Computed values

Crystal, Space group, Method, Result
EuB2O3F2, "P6_3cm, #185", DFT-r2SCAN, cell volume 158.2 Å³; number of atoms in the cell 16; volume per atom 9.890 Å³
orthorhombic NiGe, Pnma, PET-OMat-S (machine-learned potential), cell volume 109.1 Å³; number of atoms in the cell 8
Cs2AgSbBr6, "P4/mmm, #123", PET-OMat-S (machine-learned potential), cell volume (Z = 1) 377.3 Å³
ordered CdSe0.8Te0.2, "I-4, #82", PET-OMat-S (machine-learned potential), cell volume 622.0 Å³; number of atoms in the cell 20; volume per atom 31.10 Å³